Simulation summary

With DFT-LDA, we obtain for cubic indium nitride a conventional cell volume (Z = 4) of 119.9 Å³. With r²SCAN, we obtain for α-nickel(II) sulfide (space group P63/mmc, #194) a unit cell volume (Z = 2) of 52.58 Å³. Calculations on monoclinic Rb6Cl2IBr3 (space group C2, #5) with MACE-MPA-0 (machine-learned potential) yield a unit-cell volume of 1013 Å³ and a number of atoms in the cell of 24. Calculations on fluorite-type LuH2 (space group Fm-3m) with r²SCAN yield a unit-cell volume of 124.5 Å³ and a number of formula units Z of 4. Calculations on monoclinic EuMoO4Br (space group C2/m, #12) with r²SCAN yield a cell volume (28 atoms) of 530.6 Å³. With GGA-PBEsol, we obtain for nickeline (nickel arsenide) a cell volume of 55.54 Å³ and a number of formula units Z of 2. With PET-OMAD-S (machine-learned potential), we obtain for BiInAs2 (space group R3m) a volume of the unit cell (hexagonal axes, 12 atoms) of 294.8 Å³. Calculations on tetragonal Ti2MoIn (space group P4/mmm, #123) with r²SCAN yield a cell volume V of 69.60 Å³ and a number of formula units Z of 1. With GGA-PBEsol, we obtain for FeRh4ZnSn2 (space group P4/mmm) (remark: not the ground state) a unit cell volume of 117.9 Å³, a number of atoms in the cell of 8 and a volume per atom of 14.73 Å³. With DFT-LDA, we obtain for Cd4Te3S (space group P-43m) a unit-cell volume of 245.2 Å³ and a number of atoms in the cell of 8. Calculations on monoclinic HfPt5 (space group P2/m, #10) with r²SCAN yield a volume of the unit cell of 95.30 Å³ and a number of formula units Z of 1. With r²SCAN, we obtain for Ta3NbW4 (space group Pmmm) a unit cell volume of 135.0 Å³, a number of atoms in the cell of 8 and a volume per atom of 16.88 Å³. With GGA-PBEsol, we obtain for orthorhombic In5Ge (space group Cmmm, #65) a volume of the conventional unit cell of 290.5 Å³ and a number of formula units Z of 2. Calculations on BiTaC2 (space group R3m) with PBE+D3(BJ) yield a unit cell volume (hexagonal axes) of 222.3 Å³, a number of formula units Z of 3 and a volume per atom of 18.52 Å³. Calculations on HfMoO5 (space group Pm) with GGA-PBEsol yield a volume of the conventional unit cell of 94.21 Å³ and a number of atoms in the cell of 7. With GGA-PBEsol, we obtain for tetragonal Ba2Ti2Fe2As4O (space group I4/mmm, #139) a unit cell volume (Z = 2) of 420.8 Å³.